First-principles data

According to r2SCAN shifted to the HSE06 gap, Ca3C3Se in P1 has a calculated offset of the absorption onset above the band gap of 0.64 eV, an energy at which direct absorption first reaches 10 per micrometre of 2.52 eV, a direct optical absorption coefficient α at λ = 589 nm of 1.9 per μm and a theoretical maximum power conversion efficiency of a 0.5 μm thick solar cell from direct absorption of 13.6 %.

According to r2SCAN shifted to the HSE06 gap, Ce2OS2 in Pnma has a calculated offset of the absorption onset above the band gap of 0.03 eV, an energy at which direct absorption first reaches 10 per micrometre of 2.94 eV, a direct optical absorption coefficient α at λ = 589 nm of 0.00 per μm and a theoretical maximum power conversion efficiency of a 0.5 μm thick solar cell from direct absorption of 12.7 %.

At the r2SCAN+rVV10 shifted to the HSE06 gap level, BiAu2Cs4As in Amm2 shows a calculated offset of the absorption onset above the band gap of 0.22 eV, an energy at which direct absorption first reaches 10 per micrometre of 2.02 eV, a direct optical absorption coefficient α at λ = 589 nm of 15 per μm and a theoretical maximum power conversion efficiency of a 0.5 μm thick solar cell from direct absorption of 23.8 %.

At the r2SCAN+rVV10 shifted to the HSE06 gap level, AlGaZnTe2Se2 in P1 shows a calculated offset of the absorption onset above the band gap of 0.27 eV, an energy at which direct absorption first reaches 10 per micrometre of 3.01 eV, a direct optical absorption coefficient α at λ = 589 nm of 0.00 per μm and a theoretical maximum power conversion efficiency of a 0.5 μm thick solar cell from direct absorption of 9.3 %.

According to r2SCAN shifted to the HSE06 gap, Hg3AsS4Cl in P63mc has a calculated offset of the absorption onset above the band gap of 0.42 eV, an energy at which direct absorption first reaches 10 per micrometre of 3.01 eV, a direct optical absorption coefficient α at λ = 589 nm of 0.00 per μm and a theoretical maximum power conversion efficiency of a 0.5 μm thick solar cell from direct absorption of 6.6 %.

According to r2SCAN+rVV10 shifted to the HSE06 gap, CaSr2Te3 in Immm has a calculated offset of the absorption onset above the band gap of 0.87 eV, an energy at which direct absorption first reaches 10 per micrometre of 3.38 eV, a direct optical absorption coefficient α at λ = 589 nm of 0.00 per μm and a theoretical maximum power conversion efficiency of a 0.5 μm thick solar cell from direct absorption of 1.8 %.